First-principles data

Q: What does r²SCAN+rVV10 give for NiAs-type MgSe?
A: The volume of the unit cell is 81.40 Å³, the number of formula units Z is 2 and the volume per atom is 20.35 Å³.

Task: estimate the SevenNet-0 (machine-learned potential) result for trigonal SnGe7 (space group #156).
Answer: volume of the conventional unit cell 202.8 Å³ and number of formula units Z 1